DFT results

PBE run on cubic lithium oxide [Fm3̄m, cubic] finished: directionally averaged hole effective mass (harmonic mean) = 1.338 m₀
LDA run on trigonal BaMg₂P₂ [P3̄m1, trigonal], +1.5% biaxial strain in the (0001) plane finished: directionally averaged hole effective mass (harmonic mean) = 0.343 m₀
r2SCAN+D3(BJ) run on HfZr2SnS8 [Cm], sheet, 1 layer finished: directionally averaged hole effective mass (harmonic mean) = 0.411 m₀
PBEsol run on orthorhombic B₃N₂P [Imm2, orthorhombic] (remark: doubtful) finished: directionally averaged hole effective mass (harmonic mean) = 0.321 m₀